compound; space group; system; method; result; experiment
cubic aluminum arsenide; -; under 2 GPa; PBE+D3; calculated band gap 1.42 eV; AlAs (cubic, F-43m) at ambient pressure: band gap = 2.16 eV (indirect)
CMo2N2Ta; P3m1; -; PBEsol; "lowest optical-branch frequency at the BZ center (negative for an imaginary mode) 148.3 1/cm; phonon-limited in-plane resistivity ρab at room temperature 27.32 micro-ohm cm; ρph(300 K) along c 35.80 micro-ohm cm; λep 0.579; mean free path of electrons at room temperature 5.625 nm"; -